| Crystal | Space group | Method | Result |
|---|---|---|---|
| Ca2Zn | I4/mmm | r2SCAN | unit cell volume (Z = 2) 181.5 Å³ |
| LuVRh2SbAs | P-4m2 | r2SCAN | cell volume V 112.6 Å³; number of formula units Z 1 |
| CsLiTlBi | R3m | PBEsol | unit cell volume (hexagonal axes) 433.9 Å³; number of formula units Z 3 |
| Ba2HgTeO6 | Fm-3m | r2SCAN+rVV10 | unit-cell volume 599.2 Å³; number of formula units Z 4 |